DFT results

Compound, Symmetry, Functional, Remark, Result
PtCuAgS2, "Cmc21, No. 36", r²SCAN+rVV10, -, volume of the conventional unit cell 367.0 Å³; number of formula units Z 4
ZnNi2TiSb2, "I-42d, No. 122", PBE, -, unit cell volume (24 atoms) 421.9 Å³; volume per atom 17.58 Å³
GaSc4YN6, "Cm, No. 8", PBEsol, -, unit cell volume (Z = 2) 276.5 Å³
Mo4Ta, "Fmmm, No. 69", SevenNet-l3i5 (machine-learned potential), -, cell volume V 326.0 Å³; number of atoms in the cell 20; volume per atom 16.30 Å³
ZnCdTe2, "P3m1, No. 156", Stillinger-Weber (force field), -, volume of the conventional unit cell 124.1 Å³; number of formula units Z 1; volume per atom 31.02 Å³
AlPdBa, "P213, No. 198", r2SCAN, -, conventional cell volume (Z = 4) 333.0 Å³
TiBiO3, "Pm-3m, No. 221", PBEsol, -, cell volume V (5 atoms) 60.16 Å³
SnZrO4, "P2/c, No. 13", r²SCAN0, -, cell volume (12 atoms) 143.5 Å³
3R-MoS2, R3m, rVV10, -, unit cell volume (hexagonal axes) 166.2 Å³; number of formula units Z 3
CuCaF4, "Cmc21, No. 36", r2SCAN, -, unit cell volume (Z = 4) 308.6 Å³
TaAlCa2O6, "R-3, No. 148", r2SCAN, -, volume of the conventional unit cell (hexagonal axes) 333.2 Å³; number of formula units Z 3
Al2AgTi, "P4/mmm, No. 123", EAM (force field), doubtful: it relaxed to a cell whose proportions differ from the given one's by over 8%, unit-cell volume (4 atoms) 69.04 Å³
SnRuMg, "Pmmm, No. 47", r2SCAN, -, volume of the unit cell 61.13 Å³; number of formula units Z 1
MgBaSbF, "P4/nmm, No. 129", PET-OMAD-S+D3(BJ) (machine-learned potential), -, volume of the conventional unit cell (8 atoms) 192.8 Å³; volume per atom 24.10 Å³
In2Cd3Te6, "R3, No. 146", r2SCAN, -, volume of the unit cell (hexagonal axes) 1199 Å³; number of atoms in the cell 33; volume per atom 36.33 Å³
InZnAuSc, "F-43m, No. 216", r2SCAN, -, unit cell volume 296.2 Å³; number of atoms in the cell 16